Simulation summary

1. LaAgSe2 (P212121): PET-OMat-S+D3(BJ) (machine-learned potential) unit cell volume (16 atoms) 425.7 Å³
2. NaLi2S3 (Amm2, No. 38): DFT-PBEsol unit cell volume 442.3 Å³, number of formula units Z 4
3. Ti3VO8 (Cm, No. 8): MACE-MPA-0 (machine-learned potential) unit cell volume (24 atoms) 293.9 Å³, volume per atom 12.25 Å³
4. Co2Ni2Be3Si3 (P-3m1, No. 164): DFT-r2SCAN unit cell volume (10 atoms) 108.5 Å³, volume per atom 10.85 Å³
5. CaO2 (I4/mmm): OFR2 unit cell volume 71.20 Å³, number of formula units Z 2
6. RbKBa5Nb8O26 (P2/m): DFT-r2SCAN unit cell volume 644.1 Å³, number of formula units Z 1
7. Co2NiPd5 (P2/m): DFT-PBEsol unit cell volume (Z = 1) 105.6 Å³
8. CuRhF4 (Cmmm): rVV10 unit cell volume 151.9 Å³, number of formula units Z 2